{"formula": "ilmenite-type TiNiO3", "xc": "DFT-r2SCAN", "volume of the unit cell (hexagonal axes, Z = 6) [Å³]": 300.9, "volume per atom [Å³]": 10.03}
{"formula": "ZnCdSr2O2Se2", "sg": "P3m1", "xc": "DFT-PBEsol", "volume of the unit cell (8 atoms) [Å³]": 170.6}
{"formula": "Au2Ti", "sg": "I4/mmm", "xc": "DFT-PBEsol", "volume of the unit cell [Å³]": 98.53, "number of atoms in the cell": 6, "volume per atom [Å³]": 16.42}
{"formula": "As8Te9", "sg": "R-3m", "xc": "r2SCAN+rVV10", "volume of the unit cell (hexagonal axes, 51 atoms) [Å³]": 1387, "volume per atom [Å³]": 27.19}
{"formula": "Ca2H3Br", "sg": "P-3m1", "xc": "DFT-PBEsol", "volume of the unit cell [Å³]": 86.59, "number of atoms in the cell": 6}
{"formula": "Nb4C3O2", "sg": "C2/m", "xc": "DFT-r2SCAN", "volume of the unit cell (18 atoms) [Å³]": 215.6, "volume per atom [Å³]": 11.98}
{"formula": "AlCa6P5", "sg": "P6_3/mcm", "xc": "DFT-r2SCAN", "volume of the unit cell (24 atoms) [Å³]": 657.1, "volume per atom [Å³]": 27.38}
{"formula": "Ga5MgP4", "sg": "R3m", "xc": "DFT-PBE", "volume of the unit cell (hexagonal axes, 30 atoms) [Å³]": 680.1, "volume per atom [Å³]": 22.67}